Task: estimate the DFT-PBEsol result for Cs3MoO3H3 in R3.
Answer: unit-cell volume (hexagonal axes) 592.1 Å³ and number of atoms in the cell 30

Q: What does DFT (r2SCAN) give for PtMn in R-3m (remark: not the ground state; doubtful)?
A: The unit cell volume (hexagonal axes, Z = 6) is 157.0 Å³.

Q: What does DFT-PBEsol give for KV2O5 in Pmmn?
A: The unit cell volume is 227.4 Å³ and the number of atoms in the cell is 16.

Q: What does DFT (r2SCAN) give for InI in Fm-3m?
A: The unit-cell volume (Z = 4) is 339.4 Å³.

Task: estimate the DFT-PBEsol result for Ti5W4 in I4/mmm.
Answer: unit cell volume 286.1 Å³ and number of formula units Z 2

Q: What does PET-OMAD-S+D3(BJ) (machine-learned potential) give for Sc5Al2N7 in R-3m?
A: The cell volume (hexagonal axes) is 423.5 Å³ and the number of formula units Z is 3.

Q: What does DFT (r2SCAN) give for Sr7LaTa6V2O24 in R3?
A: The volume of the conventional unit cell (hexagonal axes) is 1547 Å³ and the number of formula units Z is 3.

Q: What does r2SCAN+U give for Cs2NiPdF6 in P4/mmm?
A: The cell volume V (Z = 1) is 156.6 Å³.

Task: estimate the PET-OMat-S (machine-learned potential) result for Nb3V3Fe2 in C2/m.
Answer: unit cell volume 232.3 Å³, number of atoms in the cell 16 and volume per atom 14.52 Å³

Task: estimate the CHGNet 0.3.0+D3(BJ) (machine-learned potential) result for LaNiO6I in P312.
Answer: volume of the conventional unit cell 122.0 Å³ and number of atoms in the cell 9

Task: estimate the DFT (r2SCAN) result for Lu3AsSe3 in R3m.
Answer: unit-cell volume (hexagonal axes, Z = 3) 501.4 Å³

Q: What does PET-OMat-S (machine-learned potential) give for TiCoCuAl in P4mm?
A: The unit cell volume (Z = 1) is 52.55 Å³.